| crystal | symmetry | system | theory | result |
|---|---|---|---|---|
| copper aluminum germanide (Cu6AlGe) | Pmm2 | - | r2SCAN | bandwidth of hyperbolic dispersion 0.00 eV; mean interband ε″ (800–2500 nm) 31 |
| intermetallic NbFe2 | Fd-3m | - | r2SCAN + spin-orbit coupling | Nb orbital moment for magnetization along the a axis 0.002 Bohr magnetons; Fe orbital moment for magnetization along the a axis 0.036 Bohr magnetons |
| C32H28N4NiO8 | P-1 | - | r2SCAN+rVV10 shifted to the HSE06 gap | photon energy hν at the 1 per micron onset of direct absorption 4.40 eV; calculated optical absorption onset relative to Eg 0.80 eV; photon energy hν at the 10 per micron onset of direct absorption 4.48 eV; direct-transition absorption coefficient α(589 nm) 0.00 per μm; photovoltaic efficiency limit of a 0.5 μm film from direct optical transitions 0.2 % |
| intermetallic La6PtBi2 | P-62m | - | r2SCAN+rVV10 | total spin moment M_spin with spin–orbit coupling (SOC) 1.03 μB per formula unit |
| scandium indium zirconium selenide (Sc3In3ZrSe8) | R-3m | - | r2SCAN+rVV10 | absorption cross section per unit volume of a small sphere in water from 400 to 700 nm 7.2 μm²/μm³; absorption cross section per unit volume of a small sphere in water from 700 to 1350 nm 0.89 μm²/μm³ |
| Au2Cu | I4/mmm | (001) surface, 5.7 Å film | LDA | WF 5.39 eV |
| tetragonal Hf2Si(101) deposited on GaSe(0001) (P6_3/mmc) | - | - | r2SCAN+rVV10 | shortest interatomic distance across the interface 2.71 Å; interface dipole potential step ΔV -0.57 eV |
| lithium cobalt oxide (LiCo2O4) | C2/c | - | r2SCAN+U | maximum on-site magnetic moment 1.02 Bohr magnetons; magnetization 0.00 T; FM stabilisation energy against the most favourable competing order -5 meV per magnetic atom |